{"compound": "K2Li4S3", "space_group": "I4/mmm", "method": "r2SCAN+rVV10", "ρ_calc [g/cc]": 1.95, "ΔE vs. competing phases [meV atom⁻¹]": 11, "cohesive energy of the solid [eV atom⁻¹]": 3.40}